| Formula | Space group | Functional | Remark | Result |
|---|---|---|---|---|
| Ta4InTe4Se4 | F-43m, #216 | DFT-PBEsol | - | unit-cell volume (52 atoms) 1329 Å³ |
| BAlAsSb | Pmm2 | DFT-PBE | - | unit-cell volume 84.93 Å³; number of formula units Z 1 |
| Sn3Ge2Pb | Imm2, #44 | DFT-PBEsol | - | unit-cell volume (Z = 2) 376.6 Å³ |
| RuAg2S2F4 | C2/m | r²SCAN+rVV10 | - | unit-cell volume (Z = 2) 264.3 Å³ |
| Ca2Pt3Ag | R-3m, #166 | hybrid DFT (HSE06) | - | unit-cell volume (hexagonal axes) 349.5 Å³; number of formula units Z 3 |
| Sc4Mn2Ni2Ge3 | Cmcm, #63 | DFT-PBE | - | unit-cell volume 747.1 Å³; number of formula units Z 4 |
| YSc3Ni4 | P21/m, #11 | DFT (r2SCAN) | - | unit-cell volume (16 atoms) 275.4 Å³ |
| SrZnOTe | Cmcm, #63 | DFT-PBE | - | unit-cell volume (Z = 4) 360.2 Å³ |
| Ti8CN7 | Fm-3m | DFT (r2SCAN) | - | unit-cell volume (Z = 4) 611.2 Å³ |
| M-type ErTaO4 | - | DFT (r2SCAN) | - | unit-cell volume 287.0 Å³; number of formula units Z 4 |
| In4Al2N3Sb3 | P3m1, #156 | MACE-MPA-0 (machine-learned potential) | doubtful: it relaxed to a cell whose proportions differ from the given one's by over 8% | unit-cell volume 276.1 Å³; number of formula units Z 1 |
| TiCl2 | R3m, #160 | rVV10 | - | unit-cell volume (hexagonal axes, 9 atoms) 175.8 Å³ |